DFT results

Task: estimate the r2SCAN result for Pd2PtB (space group Imm2).
Answer: shortest Pt–B bond length 2.11 Å and shortest Pd–B bond length 2.17 Å

Q: What does r2SCAN give for alpha-LaB3O6 (temp. 300 K)?
A: The phonon thermal conductivity is 5.7 W/mK, the lattice thermal conductivity without isotope scattering is 5.8 W/mK, the κph with boundary scattering for 100 nm grains is 4.6 W/mK, the phonon thermal diffusivity Dph is 2.5 mm²/s, the volumetric specific heat at constant volume is 2.25 MJ/(m³ K) and the heat-capacity-weighted anharmonic linewidth-to-frequency ratio in percent is 1.6.

Task: estimate the N12 result for tetragonal Na2CdSiSe4 (space group I-42m).
Answer: Debye temperature from elastic wave velocities 197.7 K

Q: What does r²SCAN with HSE06 band edges give for O on P's site in pyrite-type PtP2 (space group Pa-3) (in the growth that favours it most) (remark: further charges may be stable)?
A: The energy of formation for net charge +1 with the electron chemical potential at the VBM is 1.07 eV, the energy of formation for net charge 0 with the electron chemical potential at the VBM is 1.94 eV, the energy of formation for net charge -1 with the electron chemical potential at the VBM is 3.08 eV and the energy of formation for net charge -3 with the electron chemical potential at the VBM is 6.48 eV.

Task: estimate the r2SCAN result for triclinic Y6CrSi2S14 (space group P1).
Answer: total magnetic moment per atom 0.00 μB/atom

Task: estimate the r2SCAN result for trigonal RbNaPtC2 (space group P3m1).
Answer: heat of formation -0.14 eV atom⁻¹

Q: What does HSE06 give for triclinic Ba2B10O17 (space group P-1)?
A: The theoretical minimum direct band gap is 7.72 eV and the theoretical energy gap including spin-orbit interaction is 7.63 eV.

Task: estimate the HSE06 with spin–orbit coupling result for orthorhombic ordered Sn0.5Ge0.5S (space group Pmc21).
Answer: S_undoped(600 K) -155 μV/K and S_undoped(900 K) -192 μV/K